Computed values

Within r2SCAN, YIn₃S₆ [P2₁/m, #11] (at 600 K) is found to have a median free path (heat carriers) of 9.0 nm, a median speed (heat carriers) of 2.2 km/s and a median lifetime (heat carriers) of 4.0 ps. Within r2SCAN, Hf2RuPdSb2 [I-42d] (at 600 K) is found to have a median free path (heat carriers) of 33 nm, a median speed (heat carriers) of 2.4 km/s and a median lifetime (heat carriers) of 11 ps. Within r2SCAN, In₂O(PO₄) [P1̄, #2] (at 600 K) is found to have a median free path (heat carriers) of 15 nm, a median speed (heat carriers) of 2.7 km/s and a median lifetime (heat carriers) of 5.2 ps. Within r2SCAN, MoTe2O7 [P21/c] (at 300 K) is found to have a median free path (heat carriers) of 18 nm, a median speed (heat carriers) of 1.9 km/s and a median lifetime (heat carriers) of 8.6 ps. LaAlO₃ [Cmcm, #63] (at 600 K) was studied in r2SCAN, where its median free path (heat carriers) equals 19 nm, its median speed (heat carriers) equals 3.1 km/s and its median lifetime (heat carriers) equals 4.7 ps. Within r2SCAN, defect chalcopyrite ZnGa₂Se₄ (at 300 K) is found to have a median free path (heat carriers) of 110 nm, a median speed (heat carriers) of 2.2 km/s and a median lifetime (heat carriers) of 48 ps. KLiSe [P4/nmm] (at 300 K) was studied in r2SCAN, where its median free path (heat carriers) equals 15 nm, its median speed (heat carriers) equals 2.1 km/s and its median lifetime (heat carriers) equals 6.9 ps. Within r2SCAN, Li₃SrMnN₃ [R3̄, #148] (at 600 K) is found to have a median free path (heat carriers) of 20 nm, a median speed (heat carriers) of 3.8 km/s and a median lifetime (heat carriers) of 4.6 ps. Within r2SCAN, SrBiO₂Br [Cmcm, #63] (at 600 K) is found to have a median free path (heat carriers) of 6.5 nm, a median speed (heat carriers) of 1.9 km/s and a median lifetime (heat carriers) of 3.8 ps. Within r2SCAN, GaAlO₃ [R32, #155] (at 600 K) is found to have a median free path (heat carriers) of 23 nm, a median speed (heat carriers) of 4.6 km/s and a median lifetime (heat carriers) of 4.3 ps. Within r2SCAN+U, MgMnTeO₆ [P3̄1c, #163] (at 600 K) is found to have a median free path (heat carriers) of 21 nm, a median speed (heat carriers) of 3.6 km/s and a median lifetime (heat carriers) of 4.5 ps. Within r2SCAN, Ba₂IrTaO₆ [Fm3̄m, #225] (at 600 K) is found to have a median free path (heat carriers) of 9.5 nm, a median speed (heat carriers) of 2.8 km/s and a median lifetime (heat carriers) of 4.2 ps. Ca₂Hf₇O₁₆ [R3̄, #148] (at 600 K) was studied in r2SCAN, where its median free path (heat carriers) equals 17 nm, its median speed (heat carriers) equals 3.2 km/s and its median lifetime (heat carriers) equals 4.4 ps. Cu₂CdSiSe₃S [Cm, #8] (at 300 K) was studied in r2SCAN, where its median free path (heat carriers) equals 140 nm, its median speed (heat carriers) equals 2.2 km/s and its median lifetime (heat carriers) equals 51 ps. Within r2SCAN+U, FeAu₃O₆ [C2/m, #12] (at 300 K) is found to have a median free path (heat carriers) of 55 nm, a median speed (heat carriers) of 2.7 km/s and a median lifetime (heat carriers) of 19 ps. Within r2SCAN, MnAl₂Se₂S₂ [C2, #5] (at 600 K) is found to have a median free path (heat carriers) of 53 nm, a median speed (heat carriers) of 2.5 km/s and a median lifetime (heat carriers) of 18 ps. In₄GeS₃ [I4/mmm, #139] (at 300 K) was studied in r2SCAN, where its median free path (heat carriers) equals 7.3 nm, its median speed (heat carriers) equals 2.1 km/s and its median lifetime (heat carriers) equals 3.6 ps. Within r2SCAN, CrThS3 [Pnma] (at 300 K) is found to have a median free path (heat carriers) of 18 nm, a median speed (heat carriers) of 2.1 km/s and a median lifetime (heat carriers) of 9.4 ps. Within r2SCAN+rVV10, Nd4N2Te3 [Pnma] (at 600 K) is found to have a median free path (heat carriers) of 5.5 nm, a median speed (heat carriers) of 1.8 km/s and a median lifetime (heat carriers) of 3.4 ps. Within r2SCAN+rVV10, KSmTe₂ [R3̄m, #166] (at 300 K) is found to have a median free path (heat carriers) of 20 nm, a median speed (heat carriers) of 1.4 km/s and a median lifetime (heat carriers) of 13 ps. Ga₂SiO₄F₂ [Pnma, #62] (at 300 K) was studied in r2SCAN, where its median free path (heat carriers) equals 100 nm, its median speed (heat carriers) equals 4.0 km/s and its median lifetime (heat carriers) equals 23 ps. Within r2SCAN+rVV10, CrMoSe4 [P-6m2] (at 600 K) is found to have a median free path (heat carriers) of 46 nm, a median speed (heat carriers) of 2.7 km/s and a median lifetime (heat carriers) of 12 ps. Within r2SCAN, Ca₄PtO₆ [R3̄c, #167] (at 300 K) is found to have a median free path (heat carriers) of 16 nm, a median speed (heat carriers) of 3.1 km/s and a median lifetime (heat carriers) of 4.2 ps. CsLiHgS₂ [Cmme, #67] (at 300 K) was studied in r2SCAN+rVV10, where its median free path (heat carriers) equals 11 nm, its median speed (heat carriers) equals 1.4 km/s and its median lifetime (heat carriers) equals 9.0 ps.